Computed values

SrMnOF4 (No. 11) by r2SCAN+U → maximum on-site magnetic moment 2.32 μB, J_s 0.00 T, energy gain of the FM state over the most stable alternative spin configuration -135 meV per magnetic atom
Na2Ni3S4 (No. 166) by r2SCAN, of the electrons alone, at long wavelengths → n 2.668, n_max − n_min 0.469
ScPd2Hg (No. 225) by the learned potential PET-MAD, at its own relaxed structure and not DFT's → average atomic volume calculated with a machine-learning force field (MLFF) 17.50 Å³/atom, energy of formation ΔE_f from a machine-learned interatomic potential -0.694 eV atom⁻¹, MLIP-predicted energy above the convex hull of competing phases -7 meV/atom
Mn2BeAl (No. 123) by DFT-r2SCAN → formation energy -0.18 eV atom⁻¹